Hf3PtSe8 (P1, no. 1), -2% biaxial strain in the (001) plane
functional: rev-vdW-DF2
strain energy: 5.397 meV/atom
average in-plane stress (σxx + σyy)/2 (tensile > 0): -1.835 GPa

BaMg2F6 (P4/mmm, no. 123)
functional: r2SCAN meta-GGA
B/G ratio: 2.76
longitudinal sound velocity vL: 5.54 km/s
transverse speed of sound: 2.74 km/s
mean acoustic wave velocity: 3.08 km/s
Debye temperature TD: 376 K
amorphous limit of the lattice thermal conductivity: 1.0 W/(m·K)

Sr6Se5S (C2/m, no. 12), at 300 K
functional: r2SCAN+rVV10
lattice component of thermal conductivity (κl): 9.1 W/(m·K)
phonon thermal conductivity of the isotopically pure crystal: 9.3 W/(m·K)
lattice contribution to the thermal conductivity with 100 nm grains: 5.7 W/(m·K)
phononic thermal diffusivity: 6.8 mm²/s
constant-volume heat capacity: 1.34 MJ/(m³ K)
heat-capacity-weighted mean anharmonic linewidth relative to frequency (%): 0.80

CsLa2CuSe4 (Cmcm), (130) surface, ending in half a plane of Cu over Cs
functional: r2SCAN+rVV10
computed E_gap at the surface: 1.18 eV

AgLiIn2Se4 (I-4)
functional: r2SCAN meta-GGA
lowest ω_opt(Γ) (< 0 if imaginary): 40.67 cm⁻¹

Ni4Au3In3 (P2/m, no. 10)
functional: optB88-vdW
remark: doubtful: it includes the strain energy of another functional's geometry
formation energy per atom: -0.07 eV per atom

SrGa2Ge2O8 (P21/c, no. 14), N on the O site, site 4e at 0.26 0.63 0.0
functional: HSE06 hybrid DFT
remark: further charges may be stable
E(3+/2+) - E_VBM: 1.11 eV
E_CBM - E(3+/2+): 4.04 eV
E(2+/0) - E_VBM: 1.35 eV
E_CBM - E(2+/0): 3.80 eV
acceptor ionization energy (0/-): 3.06 eV
E_CBM - E(0/-): 2.08 eV

CaF2 (Fm-3m), vacancy of F next to interstitial H
functional: r2SCAN meta-GGA
binding energy of the complex ((V_F–H_i) (q = +2) from V_F (q = +1) + H_i (q = +1), energy released on pairing): -0.29 eV

ZnTe/CdS1−xTex (x = 0.4375) (substrate: ZnTe(001))
functional: HSE06+SOC
conduction band offset Ec(second layer) − Ec(first layer): -1.134 eV
valence band offset Ev(first layer) − Ev(second layer): 0.438 eV
computed energy gap of the first layer: 1.989 eV
computed energy gap of the second layer: 1.293 eV

Mg2Ge3O8 (C2/m, no. 12)
functional: HSE06 hybrid DFT
low-frequency dielectric constant: 9.3

ZnMoTeO6 (P21212, no. 18)
functional: r2SCAN+rVV10 and r2SCAN
remark: signs depend on the cell's orientation
piezoelectric stress coefficient e14: 0.00 C/m2
piezoelectric stress coefficient e25: -0.12 C/m2
piezoelectric stress coefficient e36: -0.05 C/m2

CoMo2S4 (C2/c, no. 15)
functional: r2SCAN meta-GGA
occupation n_3d per Co atom: 7.6
occupied Co 3d band center relative to the valence band maximum: -2.70 eV
occupation n_4d per Mo atom: 5.2
occupied Mo 4d band center relative to the valence band maximum: -3.23 eV
occupation n_3p per S atom: 4.5
occupied S 3p band center relative to the valence band maximum: -4.43 eV

K2NiF4-type Ba2SnO4
functional: DFT (PBEsol)
remark: without LO-TO splitting
maximum zone-center phonon frequency (no LO-TO splitting): 605 cm⁻¹

CaCrO4 (I41/a), at 600 K
functional: r2SCAN meta-GGA
cutoff frequency for 50% of the phonon heat transport: 94 cm⁻¹
cutoff frequency for 90% of the phonon heat transport: 414 cm⁻¹

TaIr2In (Fm-3m, no. 225)
functional: OFR2
density of electronic states g(E) within roughly 0.2 eV on either side of the Fermi level: 1.192 states/eV per atom
mean Fermi speed: 2.579 10⁵ m/s

Ca2MnO3(PO4) (Cm, no. 8)
functional: r2SCAN+U shifted to the HSE06 gap
zero-frequency electronic refractive index: 1.83
ion-clamped dielectric constant: 3.34
n at 589 nm: 1.88
zero-frequency electronic birefringence Δn(0): 0.070
birefringence at a wavelength of 589 nm: 0.078
Abbe number: 20